* orthorhombic Ta₂WSi₆ (space group No. 21): PET-OMAD-S (machine-learned potential) conventional cell volume 251.4 Å³, number of formula units Z 2
* triclinic MnGa₃O₆ (space group No. 2): r2SCAN+U conventional cell volume 857.6 Å³, number of formula units Z 8, volume per atom 10.72 Å³
* tetragonal WSiC₂ (space group No. 115): DFT (r2SCAN) conventional cell volume 47.16 Å³, number of formula units Z 1
* NiMoF6 (space group R-3): DFT (r2SCAN) conventional cell volume (hexagonal axes) 302.2 Å³, number of formula units Z 3
* orthorhombic SiO₂ (space group No. 20): DFT (PBE) conventional cell volume (24 atoms) 376.7 Å³
* triclinic In₈Ru(PF₆)₇F₆ (space group No. 2): DFT (r2SCAN) conventional cell volume (64 atoms) 961.9 Å³, volume per atom 15.03 Å³
* cubic MoBr₆ (space group No. 229): rev-vdW-DF2 conventional cell volume 567.1 Å³, number of atoms in the cell 14
* orthorhombic RbPbLuF₆ (space group No. 36): DFT (PBE) conventional cell volume (36 atoms) 592.2 Å³, volume per atom 16.45 Å³
* VPd (space group P4/mmm): vdW-DF3-opt1 conventional cell volume 27.48 Å³, number of formula units Z 1
* BaSrTi2O6 (space group Amm2): DFT (PBE) conventional cell volume (20 atoms) 256.5 Å³
* FeSeF7 (space group C2/c): r2SCAN+U+rVV10 conventional cell volume (Z = 4) 522.0 Å³, volume per atom 14.50 Å³
* tetragonal Zr₄TiNb₃Ge₄ (space group No. 121): DFT-LDA conventional cell volume (Z = 2) 421.6 Å³